{"compound": "AlO₆RhSr₂", "space_group": "Fm3̄m, cubic", "method": "r2SCAN meta-GGA", "states at the Fermi level per eV per atom of its element (Sr 4d)": 0.045, "states at the Fermi level per eV per atom of its element (Al 3p)": 0.010, "states at the Fermi level per eV per atom of its element (Rh 4d)": 1.27, "states at the Fermi level per eV per atom of its element (O 2p)": 0.24}
{"compound": "BiMg₄Pd₅", "space_group": "P4/mmm, tetragonal", "method": "r2SCAN meta-GGA", "states at the Fermi level per eV per atom of its element (Pd 4d)": 0.18, "states at the Fermi level per eV per atom of its element (Bi 6s)": 0.073, "states at the Fermi level per eV per atom of its element (Bi 6p)": 0.53}
{"compound": "Ni₂Pt₃Rh", "space_group": "Cmmm, orthorhombic", "method": "r2SCAN meta-GGA", "states at the Fermi level per eV per atom of its element (Ni 3d)": 1.33, "states at the Fermi level per eV per atom of its element (Rh 4d)": 1.23, "states at the Fermi level per eV per atom of its element (Pt 5d)": 0.62}
{"compound": "InLa₃Zn", "space_group": "Cmcm, orthorhombic", "method": "r2SCAN meta-GGA", "states at the Fermi level per eV per atom of its element (La 5d)": 0.85, "states at the Fermi level per eV per atom of its element (La 4f)": 0.11, "states at the Fermi level per eV per atom of its element (Zn 3d)": 0.009, "states at the Fermi level per eV per atom of its element (In 5s)": 0.035, "states at the Fermi level per eV per atom of its element (In 5p)": 0.42}